Task: estimate the r2SCAN result for AuMg₂BaGe (I4mm).
Answer: E_above_hull 14 meV atom⁻¹, cohesive energy (E_coh) 3.17 eV per atom, electronic DOS g(EF) 0.39 per eV per atom, Sommerfeld parameter γ from the bare DOS at EF 4.55 mJ/(mol K²), calculated density 6.08 g/cm3 and formation enthalpy with spin-orbit coupling -0.624 eV per atom

Q: What does r2SCAN give for PtNi₄Ta (F4̄3m)?
A: The E_above_hull is 0.0 meV atom⁻¹, the cohesive energy (E_coh) is 5.76 eV per atom, the electronic DOS g(EF) is 0.54 per eV per atom, the Sommerfeld parameter γ from the bare DOS at EF is 7.62 mJ/(mol K²), the calculated density is 13.98 g/cm3 and the formation enthalpy with spin-orbit coupling is -0.385 eV per atom.